Calculated properties

Compound; Space group; Method; Reflectance (λ = 450 nm) [%]; Reflectance (λ = 550 nm) [%]; Reflectance (λ = 633 nm) [%]; Reflectance (λ = 650 nm) [%]
aluminum hafnium nitride AlHf3N2; P6_3/mmc, hexagonal; r²SCAN; 54; 64; 63; 61